First-principles data

Calculations on Ca7Mn8BTe8O48 (space group P1, #1) with r²SCAN+U yield a D_calc of 4.67 g/cm^3 and an energy above the lowest-energy combination of other phases of 41 meV/atom. Calculations on ScAuSi (space group P-6m2, #187) with r2SCAN meta-GGA yield a D_calc of 8.46 g/cm^3, an energy above the lowest-energy combination of other phases of -58 meV/atom, a cohesive energy Ec of 4.84 eV per atom and a density of states at the Fermi level of 0.12 per eV per atom. With r2SCAN meta-GGA, we obtain for LaV3Sb4 (space group Cm) a D_calc of 7.28 g/cm^3, an energy above the lowest-energy combination of other phases of 88 meV/atom, a cohesive energy Ec of 4.02 eV per atom and a density of states at the Fermi level of 0.47 per eV per atom. Calculations on MoZnAl2 (space group I-4m2, #119) with r2SCAN meta-GGA yield a D_calc of 6.17 g/cm^3, an energy above the lowest-energy combination of other phases of -16 meV/atom, a cohesive energy Ec of 3.87 eV per atom and a density of states at the Fermi level of 0.06 per eV per atom. With r2SCAN meta-GGA, we obtain for ZrGe (space group Pnma) a D_calc of 7.23 g/cm^3, an energy above the lowest-energy combination of other phases of -25 meV/atom and a density of states at the Fermi level of 0.17 per eV per atom. Calculations on amorphous Hf89Ba11 oxide with r²SCAN+rVV10 (remark: a learned potential made the glass) yield a material density of 8.74 g/cm^3. Calculations on NiAlAsSe (space group R3m, #160) with DFT (PBEsol) yield a D_calc of 4.943 g/cm^3, an average nearest-neighbor distance ⟨dNN⟩ of 2.339 angstrom, an a-axis length of 3.951 angstrom, a unit-cell parameter c of 17.86 angstrom and a mean distance between the nickel site and the 4 closest atoms of 2.310 angstrom. Calculations on Hf2FeIr (space group P4/mmm, #123) with r2SCAN meta-GGA yield a D_calc of 15.2 g/cm^3. Calculations on KCuWS4 (space group I-4, #82) with r2SCAN meta-GGA yield a D_calc of 3.88 g/cm^3, an energy above the lowest-energy combination of other phases of -3 meV/atom and a cohesive energy Ec of 4.36 eV per atom. Calculations on Ti3Nb2Mn5 (space group P4/nmm, #129) with r2SCAN meta-GGA yield a D_calc of 7.32 g/cm^3, a cohesive energy Ec of 4.38 eV per atom and a density of states at the Fermi level of 0.60 per eV per atom. With r2SCAN meta-GGA, we obtain for NaAlTe2 (space group I4/mcm, #140) a D_calc of 4.30 g/cm^3, an energy above the lowest-energy combination of other phases of 12 meV/atom and a cohesive energy Ec of 3.13 eV per atom. Calculations on amorphous Ta61La25Si14 oxide with r²SCAN+rVV10 (remark: a learned potential made the glass) yield a material density of 6.842 g/cm^3, an elastic modulus of 84.681 GPa, a cation coordination number (mean) of 5.868, a bond length (mean) of 2.107 angstrom and an energy of formation of -3.222 eV per atom.